Computed values

hexagonal Pb$_5$P$_3$O$_{12}$F (P6$_3$/m)
functional: DFT (r2SCAN)
cell volume (42 atoms): 628.3 Å³

cubic Mn$_2$LiGe (F-43m)
functional: DFT (r2SCAN)
cell volume (Z = 4): 217.3 Å³

BeBr2 (Ibam)
functional: HSE06+D3
cell volume: 310.2 Å³
number of formula units Z: 4

tetragonal Ag$_5$ScSi (P4/mmm)
functional: DFT (r2SCAN)
cell volume (Z = 1): 128.7 Å³

tetragonal Zr$_2$GeSiSe$_2$ (P-4m2)
functional: DFT (r2SCAN)
cell volume: 113.7 Å³
number of formula units Z: 1
volume per atom: 18.95 Å³

orthorhombic Cd$_4$AgCu$_7$ (Amm2)
functional: PBE+D4
cell volume (Z = 2): 362.3 Å³

tetragonal Co$_4$PtFe$_3$ (P4/mmm)
functional: EAM (force field)
cell volume: 91.06 Å³
number of formula units Z: 1
volume per atom: 11.38 Å³

trigonal Pb$_3$Mg$_3$Se$_5$Te (P3m1)
functional: TM
cell volume (Z = 1): 385.8 Å³
volume per atom: 32.15 Å³